Computed values

K<sub>2</sub>PtC<sub>2</sub> (#164) by DFT-r2SCAN → hole effective mass in the ab plane 44 m0, hole effective mass along [001] 0.17 m0
K<sub>2</sub>MnHf<sub>2</sub>Se<sub>6</sub> (#12) by r²SCAN+rVV10 → m<sub>h</sub>* along b 1.6 m0, hole mass along the a-axis 2.9 m0
URuS<sub>3</sub> (#62) by DFT-r2SCAN → hole effective mass along [001] 2.2 m0, hole mass along the a-axis 2.8 m0, m<sub>h</sub>* along b 30 m0
TlRu2(P2O7)2 (P-1) by DFT-r2SCAN → effective mass of holes at an angle of 3° to [11−1] 1.7 m0, effective mass of holes at an angle of 19° to [1−1−1] 12 m0, effective mass of holes at an angle of 28° to [111] 28 m0
Ca<sub>7</sub>CrN<sub>6</sub> (#60) by DFT-r2SCAN → hole mass along the a-axis 1.5 m0, hole effective mass along [001] 2.2 m0
Dy<sub>3</sub>ReO<sub>7</sub> (#20) by DFT-r2SCAN → hole effective mass along [001] 1.6 m0, m<sub>h</sub>* along b 4.6 m0, hole mass along the a-axis 7.8 m0
Sn2TeSe3 (Pm) by r²SCAN+rVV10 → m<sub>h</sub>* along b 0.17 m0, hole effective mass at 16° from the a* axis 1.4 m0, hole effective mass at 16° from the c axis 8.3 m0
Pb7TeO13 (R3m) by DFT-r2SCAN → hole effective mass in the ab plane 2.4 m0
CdZnGa<sub>4</sub>S<sub>8</sub> (#81) by DFT-r2SCAN → hole effective mass in the ab plane 1.3 m0, hole effective mass along [001] 1.2 m0
KSmS<sub>2</sub> (#166) by r²SCAN+rVV10 → hole effective mass in the ab plane 0.64 m0, hole effective mass along [001] 3.4 m0
CsCmS<sub>4</sub> (#125) by r²SCAN+rVV10 → hole effective mass in the ab plane 0.44 m0
Li<sub>3</sub>Co<sub>9</sub>O<sub>16</sub> (#1) by r²SCAN+U → effective mass of holes at an angle of 6° to [1−10] 3.3 m0, effective mass of holes at an angle of 6° to [110] 3.5 m0